First-principles data

Formula & Space group & Theory & Remark & Result & lab value \\
\hline
SbSn$_3$ & Imm2, orthorhombic & r2SCAN+rVV10 & - & density 7.16 g cm⁻³ & - \\
La2Ni3PtAs4 & P-4m2 & r2SCAN & - & density 8.90 g cm⁻³ & - \\
amorphous SiO$_2$–Li$_2$O (83 mol% SiO$_2$, 17 mol% Li$_2$O) & - & r2SCAN+rVV10 & a learned potential made the glass & density 2.39 g cm⁻³ & - \\
CoSiTa & P-42m, tetragonal & r2SCAN & - & density 9.885 g cm⁻³; mean nearest-neighbor separation 2.441 Å; a 5.692 Å; unit cell dimension c 5.559 Å & - \\
N$_2$O$_3$Si$_3$ & Cmc2$_1$, orthorhombic & r2SCAN & - & density 2.77 g cm⁻³; energy above the lowest-energy combination of other phases 6 meV atom⁻¹; cohesive energy 6.28 eV per atom & - \\
Hf$_3$LiN$_4$ & I4/mmm, tetragonal & r2SCAN & - & density 11.17 g cm⁻³; energy above the lowest-energy combination of other phases 13 meV atom⁻¹; cohesive energy 6.79 eV per atom; electronic DOS g(E$_F$) 0.13 per eV per atom & - \\
Co$_2$Ru$_5$ & C2/m, monoclinic & r2SCAN & - & density 11.52 g cm⁻³; energy above the lowest-energy combination of other phases 25 meV atom⁻¹; electronic DOS g(E$_F$) 0.84 per eV per atom & - \\
Pt$_4$U & Imma, orthorhombic & r2SCAN & - & density 19.28 g cm⁻³; energy above the lowest-energy combination of other phases 4 meV atom⁻¹; cohesive energy 6.36 eV per atom; electronic DOS g(E$_F$) 0.66 per eV per atom & - \\
Fe$_5$Sn$_7$ & I4mm, tetragonal & r2SCAN & - & density 7.88 g cm⁻³ & - \\
amorphous Si$_{11}$Se$_{39}$S$_{50}$ (at.%) & - & r2SCAN+rVV10 & a learned potential made the glass & density 2.852 g cm⁻³; elastic modulus 9.592 GPa; mean coordination number (MCN) 2.217; mean nearest-neighbour bond distance 2.197 Å; energy of formation from the elements -0.114 eV per atom & - \\
Ag3SbTe3 & Pnma & r2SCAN+D4 & - & density 6.67 g cm⁻³; energy above the lowest-energy combination of other phases 30 meV atom⁻¹ & - \\
amorphous Hf50Zr34Al16 oxynitride with 23% N & - & r2SCAN+rVV10 & a learned potential made the glass & density 7.47 g cm⁻³ & - \\
Mg$_2$Sr$_8$Zn & C2/m, monoclinic & r2SCAN & - & density 2.80 g cm⁻³ & - \\
Br$_4$Cu$_2$Hg & I-42m, tetragonal & r2SCAN+rVV10 & - & density 5.83 g cm⁻³; energy above the lowest-energy combination of other phases 39 meV atom⁻¹; cohesive energy 2.54 eV per atom & - \\
indium monosulfide & I4/mmm, tetragonal & r2SCAN & - & density 5.46 g cm⁻³; energy above the lowest-energy combination of other phases 44 meV atom⁻¹; cohesive energy 3.34 eV per atom & InS (Pnnm): density = 5.18 g/cm³ \\
AuMoN & P4/nmm & r2SCAN & - & density 12.22 g cm⁻³; energy above the lowest-energy combination of other phases 296 meV atom⁻¹; cohesive energy 4.68 eV per atom; electronic DOS g(E$_F$) 0.46 per eV per atom & - \\